CoPdSi2 [Pmc21]
functional: PET-OMat-S (machine-learned potential)
unit cell volume: 106.3 Å³
number of atoms in the cell: 8
volume per atom: 13.29 Å³

RuPt4Al2 [I4mm]
functional: MACE-MPA-0 (machine-learned potential)
cell volume V: 211.8 Å³
number of formula units Z: 2